According to r2SCAN, NaO<sub>4</sub>Pb<sub>2</sub> in Fd-3m has a unit cell volume (Z = 8) of 911.7 Å³ and a volume per atom of 16.28 Å³.
According to r2SCAN+rVV10, K<sub>2</sub>Se<sub>2</sub>Te in Cmc2<sub>1</sub> has a unit cell volume (Z = 4) of 626.0 Å³ and a volume per atom of 31.30 Å³.
At the r2SCAN+rVV10 level, HfPZn in P2<sub>1</sub>/m shows a unit cell volume of 1314 Å³ and a number of formula units Z of 26.
At the rev-vdW-DF2 level, RhPt2Zn in I-4m2 shows a unit cell volume of 116.6 Å³, a number of atoms in the cell of 8 and a volume per atom of 14.58 Å³.
According to PBE+D3(BJ), GaB3N3Sb in Pmm2 has a unit cell volume (Z = 1) of 103.6 Å³.
At the HISS+SOC level, Al<sub>4</sub>LaTi<sub>2</sub> in I4/mmm shows a unit cell volume (14 atoms) of 269.2 Å³.
According to r2SCAN+U, Cs3Co4O8 in P1 has a unit cell volume (15 atoms) of 279.0 Å³ and a volume per atom of 18.60 Å³.
According to PET-OMat-S (machine-learned potential), BaCa4Te5 in C2/m has a unit cell volume of 701.0 Å³ and a number of formula units Z of 2.
According to Stillinger-Weber (force field), 4H-SZn has a unit cell volume (Z = 4) of 158.0 Å³ and a volume per atom of 19.75 Å³.
According to PBEsol, chalcopyrite MgSiAs2 in I-42d has a unit cell volume (16 atoms) of 374.1 Å³.
According to vdW-DF-cx, L12 LuPt<sub>3</sub> in Pm-3m has a unit cell volume of 65.60 Å³ and a number of formula units Z of 1.
According to PET-OMAD-S (machine-learned potential), LiMg<sub>2</sub>Zn in Fm-3m has a unit cell volume of 281.6 Å³ and a number of atoms in the cell of 16.
At the HSE06 level, SiTiZr in P-62m shows a unit cell volume of 156.7 Å³ and a number of formula units Z of 3.
At the PBEsol level, Mg2SiGeAs4 in I-4 shows a unit cell volume of 384.2 Å³, a number of atoms in the cell of 16 and a volume per atom of 24.01 Å³.
According to r2SCAN, Ba2Si3O8 in P21/c has a unit cell volume of 819.0 Å³ and a number of atoms in the cell of 52.
At the MACE-MPA-0 (machine-learned potential) level, Ge<sub>2</sub>NbSi<sub>2</sub>W in Amm2 shows a unit cell volume of 178.6 Å³ and a number of formula units Z of 2.
According to PBEsol, MgCd3S2Se2 in P3m1 has a unit cell volume of 206.6 Å³ and a number of formula units Z of 1.
According to MACE-MPA-0 (machine-learned potential), CoIrMnSi in Imm2 has a unit cell volume (Z = 2) of 99.96 Å³.
At the r2SCAN level, siderite (FeCO3) in R-3c shows a unit cell volume (hexagonal axes, Z = 6) of 289.5 Å³.
According to PBE+D3(BJ), PtSe<sub>3</sub>TeTi in Cm has a unit cell volume (Z = 2) of 264.6 Å³.
According to LAK, Bi<sub>2</sub>GaTl in P4/mmm has a unit cell volume of 133.2 Å³, a number of atoms in the cell of 4 and a volume per atom of 33.29 Å³.
According to HSEsol, La<sub>8</sub>P<sub>4</sub>S<sub>3</sub> in C2/m has a unit cell volume of 821.5 Å³, a number of atoms in the cell of 30 and a volume per atom of 27.38 Å³.
According to r2SCAN+rVV10, Ti3PtS4Te4 in P2/m has a unit cell volume (Z = 1) of 288.9 Å³.
According to r2SCANh, CsMoNaO<sub>4</sub> in Pc has a unit cell volume of 320.6 Å³, a number of formula units Z of 2 and a volume per atom of 22.90 Å³.